Computed values

- cubic MgLiBi (space group F$\bar{4}$3m): PET-OMat-S (machine-learned potential) unit cell volume 281.7 Å³, number of atoms in the cell 12
- orthorhombic HfO$_2$ (space group Pnma): r²SCAN+rVV10 unit cell volume 137.5 Å³, number of formula units Z 4
- RbAgS3 (space group C2/c): PET-OMat-S+D3(BJ) (machine-learned potential) unit cell volume (Z = 4) 512.4 Å³, volume per atom 25.62 Å³
- tetragonal ErPO$_4$ (space group I4$_1$/amd): BEEF-vdW unit cell volume (24 atoms) 289.7 Å³
- trigonal Na$_2$Zr(O$_2$)$_3$ (space group P31m): r²SCAN unit cell volume (9 atoms) 121.3 Å³, volume per atom 13.48 Å³
- monoclinic Hf$_2$VPd$_4$As$_4$ (space group Pm): r²SCAN unit cell volume (Z = 1) 190.6 Å³
- orthorhombic La$_2$Cu$_2$Ag (space group Immm): GGA-PBEsol unit cell volume (Z = 2) 214.7 Å³
- BiRhCl6 (space group C2): r²SCAN+rVV10 unit cell volume (16 atoms) 421.9 Å³
- tetragonal La$_2$Rh$_2$Sn (space group P4/mbm): GGA-PBE unit cell volume (10 atoms) 235.8 Å³
- monoclinic C$_{12}$H$_{15}$ClFN (space group P2$_1$): r²SCAN+rVV10 unit cell volume 582.6 Å³, number of atoms in the cell 60
- trigonal TiMn$_2$O$_6$ (space group P$\bar{3}$1m): GGA-PBEsol (remark: not the ground state) unit cell volume 84.35 Å³, number of formula units Z 1
- tetragonal ZrNbO$_4$ (space group I4$_1$md): r²SCAN unit cell volume 297.6 Å³, number of formula units Z 4, volume per atom 12.40 Å³
- monoclinic SnSb$_2$Se$_5$ (space group C2/m): HSE06+D3 unit cell volume 806.1 Å³, number of formula units Z 4
- monoclinic Ag$_5$Al$_3$ (space group C2): DFT-LDA unit cell volume (Z = 2) 249.7 Å³
- rhombohedral V$_3$Mo$_3$Sb$_2$ (space group R32): GGA-PBEsol unit cell volume (hexagonal axes, 24 atoms) 366.6 Å³
- monoclinic ScAlPAs (space group Cm): GGA-PBEsol unit cell volume (Z = 4) 383.4 Å³
- tetragonal LaAgGa$_2$Al (space group I$\bar{4}$m2): DFT-LDA unit cell volume 194.1 Å³, number of atoms in the cell 10
- Fe3PtCo2 (space group Cmmm): EAM (force field) unit cell volume (12 atoms) 140.2 Å³, volume per atom 11.68 Å³
- HfTa4W5 (space group P4/mmm): GGA-PBEsol unit cell volume (Z = 1) 168.0 Å³, volume per atom 16.80 Å³
- Fe4Ni7Cu (space group P-1): r²SCAN unit cell volume (12 atoms) 132.8 Å³, volume per atom 11.07 Å³
- cubic Pd (space group Fm$\bar{3}$m): EAM (force field) unit cell volume (4 atoms) 58.88 Å³
- BaSrZrTaO6 (space group F-43m): SG4 unit cell volume (40 atoms) 552.6 Å³
- Mg2LaPrPt2In6 (space group Pmm2): GGA-PBEsol unit cell volume (12 atoms) 268.2 Å³
- tetragonal CsKF$_2$ (space group P4/mmm): DFT-LDA unit cell volume 85.47 Å³, number of atoms in the cell 4
- NbTaAl6 (space group P4/mmm): r²SCAN unit cell volume 125.6 Å³, number of formula units Z 1
- triclinic Li$_2$NiMoO$_4$ (space group P$\bar{1}$): r²SCAN+U unit cell volume 75.36 Å³, number of formula units Z 1, volume per atom 9.420 Å³
- BaZrRhAl (space group F-43m): GGA-PBEsol unit cell volume 325.0 Å³, number of formula units Z 4
- orthorhombic YTiS$_3$ (space group Pnma): r²SCAN+rVV10 unit cell volume (20 atoms) 391.8 Å³
- tetragonal Pd$_4$Au$_3$Pb (space group P4/mmm): r²SCAN unit cell volume 270.4 Å³, number of atoms in the cell 16
- orthorhombic Ba$_4$NiAgO$_8$ (space group Cmmm): r²SCAN unit cell volume (28 atoms) 430.5 Å³
- ZrSi3C3Sn (space group P3m1): GGA-PBEsol unit cell volume 115.1 Å³, number of formula units Z 1
- tetragonal La$_{16}$Si$_{11}$Sb (space group P$\bar{4}$): r²SCAN unit cell volume (28 atoms) 824.9 Å³